According to a photodiode's simulation (drift-diffusion, with HSE06's gap and AMSET on r2SCAN's bands), eulytite (Bi4Si3O12) has a PD bandwidth of 0.53 GHz, a product of 3 dB bandwidth and QE of 0.53 GHz, a photodiode saturation current density of 74.5 A/cm² and a quantum efficiency under 248 nm illumination of 100 %.